DFT results

Ba5Ta4O14 (Cmmm) | r2SCAN (remark: the magnetic order is undecided) | net magnetic moment: 0.72 μB per formula unit
beta-trilead bis(orthophosphate) | r2SCAN | net magnetic moment: 0.00 μB per formula unit
RuSn (Cmmm) | r2SCAN (remark: another spin order may be lower) | net magnetic moment: 0.81 μB per formula unit
FeBe2 (P-62m) | PBE | net magnetic moment: 0.00 μB per formula unit
BiSb (R3m) | r2SCAN+rVV10 | net magnetic moment: 0.00 μB per formula unit
(SCl2)(I2) (P2/c) | rev-vdW-DF2 | net magnetic moment: 0.00 μB per formula unit
Cr4Bi2O9F2 (C2/m) | r2SCAN (remark: another spin order may be lower) | net magnetic moment: 10.00 μB per formula unit
Bi4GeSe7 (P-3m1) | HSE06+D3 | net magnetic moment: 0.00 μB per formula unit
Cu2MnN2 (P-3m1) | r2SCAN (remark: another spin order may be lower) | net magnetic moment: 2.84 μB per formula unit
ScFe (Pmc2_1) | r2SCAN (remark: the magnetic order is undecided) | net magnetic moment: 1.6 μB per formula unit
MnFe5Ga6 (Immm) | HSE03 (remark: not the ground state) | net magnetic moment: 15.87 μB per formula unit
TiPt6Ga (P4/mmm) | BEEF-vdW | net magnetic moment: 0.00 μB per formula unit